Ba$_{2}$TeSe$_{2}$ (space group I4/mmm), Br-on-Se substitution (BrSe), in the growth that favours it most by r2SCAN+rVV10 with HSE06 band edges → defect formation energy ΔH$_{D}$,q (q = +1, E$_{F}$ = E$_{V}$) -0.05 eV, defect formation energy ΔH$_{D}$,q (q = 0, E$_{F}$ = E$_{V}$) 0.89 eV, defect formation energy ΔH$_{D}$,q (q = -1, E$_{F}$ = E$_{V}$) 2.46 eV
CuAlCr$_{4}$S$_{8}$ (space group F$\bar{4}$3m) by DFT (r2SCAN) → site-averaged Cr spin moment (incl. induced contributions) 3 Bohr magnetons
TiVO4 (space group I41md) by r2SCAN+U → compression modulus 256 GPa
Rb6ScSe4 (space group P63mc) by r2SCAN+rVV10 → ħω_p 0.88 eV, square root of the mean-square Fermi velocity 2.83 ×10⁵ m/s, product of electrical resistivity ρ and carrier mean free path λ 200 ×10⁻¹⁶ Ω m², ħω_p,min 0.15 eV, highest plasma frequency ω$_{p}$ in any direction 1.51 eV, product of resistivity and electron mean free path along the most favourable axis 70.1 ×10⁻¹⁶ Ω m²
amorphous As26In17Se57 by r2SCAN+rVV10 (remark: a learned potential made the glass) → specific heat capacity in the harmonic approximation at 100 K 0.214 J/(g K), specific heat capacity in the harmonic approximation at 150 K 0.252 J/(g K), specific heat capacity in the harmonic approximation at 200 K 0.270 J/(g K), specific heat capacity in the harmonic approximation at 250 K 0.279 J/(g K), specific heat capacity in the harmonic approximation at room temperature 0.284 J/(g K), specific heat capacity in the harmonic approximation at 400 K 0.290 J/(g K)
HfTiPdCu (space group P4mm) by DFT (r2SCAN) → Hf 5d partial density of states at the Fermi level per eV per Hf atom 0.55, Ti 3d partial density of states at the Fermi level per eV per Ti atom 0.84, Pd 4d partial density of states at the Fermi level per eV per Pd atom 0.12, Cu 3d partial density of states at the Fermi level per eV per Cu atom 0.046
alpha-silver gallium oxide, (01$\bar{1}$2)-oriented surface, top layer O, then AgGa by DFT (r2SCAN) → E$_{surf}$ 0.82 J/m^2
Mg$_{2}$InGa (space group P4/mmm) by DFT (r2SCAN) → lightness in the CIE L*a*b* color space 90, CIELAB a* -4, CIE 1976 b* coordinate -4, chroma (C*$_{ab}$) 6
Sb$_{5}$(PO$_{4}$)$_{6}$ (space group P1) by DFT (r2SCAN) → enthalpy of formation -1.95 eV/atom
Hf3Pd12Ga (space group P4/mmm) by DFT (r2SCAN) → ε$_{1}$ at 633 nm 20, imaginary relative permittivity (2nk) at 633 nm 30
Ni$_{12}$CuAl$_{3}$ (space group P4/mmm) by DFT (r2SCAN) → saturation magnetic polarisation J$_{s}$ 0.32 T, spin polarization ratio at the Fermi level -61 %
EuCs$_{3}$P$_{2}$S$_{8}$ (space group No. 4) by r2SCAN+rVV10 → Eu 5d partial density of states at the Fermi level per eV per Eu atom 0.051, Eu 4f partial density of states at the Fermi level per eV per Eu atom 2.58, P 3p partial density of states at the Fermi level per eV per P atom 0.004, S 3p partial density of states at the Fermi level per eV per S atom 0.33
RaSn$_{2}$O$_{5}$ (space group P$\bar{1}$) by hybrid DFT (HSE06) → calculated band gap E$_{g}$ 4.00 eV
Ta$_{4}$Fe$_{4}$Si$_{7}$ (space group I4/mmm), (101)-oriented surface, top layer half a plane of Fe, then TaSi$_{3}$ by DFT (r2SCAN) → vacuum work function 4.41 eV
Mn$_{2}$Ni (space group Pnma) by r2SCAN, from the Fermi surface → average plasma frequency 1.62 eV
InGaSe$_{3}$ (space group Cc) by hybrid DFT (HSE06) → calculated band gap E$_{g}$ 1.76 eV
a-Se$_{76}$Ge$_{19}$Sn$_{5}$ by r2SCAN+rVV10 (remark: a learned potential made the glass) → volumetric mass density 4.27 g/cm^3
Ga$_{2}$SbP (space group P$\bar{4}$m2) by r2SCAN+rVV10 and r2SCAN → maximum thickness-shear electromechanical coupling coefficient k² 1.0 %, thin-film piezo coefficient e31f (max.) 0.26 C/m2, maximum piezoelectric energy-harvesting figure of merit (FOM) 0.54 GPa
Sr$_{3}$Ga$_{3}$SbSi$_{2}$O$_{14}$ (space group P321), at 600 K by DFT (r2SCAN) → median mean free path of heat-carrying phonons 3.2 nm, v$_{median}$ of heat-carrying phonons 2.5 km/s, median heat-carrier lifetime 1.2 ps
Ca$_{3}$AsClBr$_{2}$ (space group P4/mmm) by DSH → calculated band gap E$_{g}$ 3.41 eV
La$_{4}$Pt$_{3}$Te (space group P6$_{3}$/mmc) by DFT (r2SCAN) → abs. cross section per particle volume (small sphere in water, 400–700 nm) 18 μm²/μm³, abs. cross section per particle volume (small sphere in water, 700–1350 nm) 5.4 μm²/μm³
Pd$_{5}$Sn$_{7}$ (space group I4mm), -4.5% uniaxial strain along [100] by DFT (LDA) → DOS within ~0.4 eV of E$_{F}$ 0.382 states/eV per atom
Na3Mg(CO3)2Cl (space group Fd-3) by DFT (r2SCAN) → stiffness matrix element C$_{11}$ 92.1 GPa, stiffness matrix element C$_{12}$ 35.2 GPa, stiffness matrix element C$_{44}$ 37.9 GPa
Sc$_{4}$Co (space group I4/m), +1% biaxial strain in the (100) plane by DFT (r2SCAN) (remark: without LO-TO splitting) → highest phonon wavenumber at q = 0 (without LO–TO splitting) 234 cm-1